Simulation summary

hybrid DFT (HSE06) predicts that VCrPt₄ (Pmmm, #47) (remark: doubtful) has a volume of the conventional unit cell (Z = 1) of 89.39 Å³ and a volume per atom of 14.90 Å³.
DFT (r2SCAN) predicts that KS₂O₃ (dipotassium tetrathionate) (Cc, #9) has a volume of the conventional unit cell of 1761 Å³ and a number of atoms in the cell of 96.
DFT (r2SCAN) gives ThRe₄Si₂ (Pnnm, #58) a volume of the conventional unit cell of 469.3 Å³ and a number of atoms in the cell of 28.
optB88-vdW predicts that MoSSe (P6₃mc, #186) has a volume of the conventional unit cell (Z = 2) of 118.7 Å³ and a volume per atom of 19.78 Å³.
rSCAN gives NiGe₂ (nickel digermanide) (Fm3̄m, #225) a volume of the conventional unit cell (12 atoms) of 182.9 Å³.
DFT-PBEsol predicts that ordered In₀.₅Ga₀.₂₅Al₀.₂₅P (R3m, #160) has a volume of the conventional unit cell (hexagonal axes, 24 atoms) of 546.6 Å³.
r2SCAN+rVV10 predicts that Te2S5 (P2/c) has a volume of the conventional unit cell of 1190 Å³ and a number of formula units Z of 6.
SCAN+rVV10 gives Ti₂Co (I4/mcm, #140) a volume of the conventional unit cell of 174.4 Å³ and a number of formula units Z of 4.
vdW-DF2 gives LuNi₂B₂C (lutetium nickel borocarbide) (I4/mmm, #139) a volume of the conventional unit cell of 134.6 Å³ and a number of atoms in the cell of 12.
DFT-PBEsol predicts that Mo₂RhNi (Pmmm, #47) has a volume of the conventional unit cell of 54.15 Å³, a number of formula units Z of 1 and a volume per atom of 13.54 Å³.
DFT (r2SCAN) gives ZnSe (zinc monoselenide) (R3m, #160) a volume of the conventional unit cell (hexagonal axes) of 545.9 Å³ and a number of formula units Z of 12.
DFT (r2SCAN) gives Sr₂ZnN₂ (I4/mmm, #139) a volume of the conventional unit cell of 189.8 Å³, a number of atoms in the cell of 10 and a volume per atom of 18.98 Å³.
DFT-PBE predicts that CoNi3Si4 (R3) has a volume of the conventional unit cell (hexagonal axes) of 270.8 Å³ and a number of formula units Z of 3.
DFT (r2SCAN) gives Zr2Fe3Al (R-3m) a volume of the conventional unit cell (hexagonal axes) of 275.8 Å³ and a number of formula units Z of 3.
SevenNet-0+D3(BJ) (machine-learned potential) predicts that Y₂InCu₃O₆ (C2/m, #12) has a volume of the conventional unit cell of 357.9 Å³ and a number of formula units Z of 2.
hybrid DFT (HSE06) predicts that TiCr2TaC2 (P63/mmc) (remark: doubtful: the cells may be in different spin or electronic states, so their differences needn't come from the stated change) has a volume of the conventional unit cell (12 atoms) of 133.0 Å³.
MACE-MPA-0 (machine-learned potential) gives TiCr2O6 (P-31m) a volume of the conventional unit cell of 91.77 Å³, a number of formula units Z of 1 and a volume per atom of 10.20 Å³.
DFT (r2SCAN) predicts that Cs₃SnSb₃ (Cm, #8) has a volume of the conventional unit cell (Z = 2) of 636.4 Å³.
PET-OMAD-S (machine-learned potential) predicts that Sc₂RuAu (Pm3̄m, #221) has a volume of the conventional unit cell of 275.9 Å³ and a number of atoms in the cell of 16.
DFT (r2SCAN) gives In₂Al₂NP₃ (C2, #5) a volume of the conventional unit cell (Z = 2) of 317.6 Å³ and a volume per atom of 19.85 Å³.
DFT (LDA) gives Ti₃N₄ (trititanium tetranitride) (R3̄m, #166) a volume of the conventional unit cell (hexagonal axes, Z = 3) of 200.3 Å³.
vdW-DF3-opt1 predicts that AgZnGaS3 (Cm) has a volume of the conventional unit cell (12 atoms) of 247.0 Å³.
BEEF-vdW predicts that ReCl₄ (rhenium(IV) chloride) (Cmmm, #65) has a volume of the conventional unit cell (Z = 2) of 262.4 Å³.
r2SCAN+U+rVV10 predicts that MnPdO₄ (C2/m, #12) has a volume of the conventional unit cell (12 atoms) of 130.4 Å³.